Calculated properties

[GGA-PBE] spinel CdIn2O4 [Fd-3m]: unit cell volume (56 atoms) = 808.6 Å³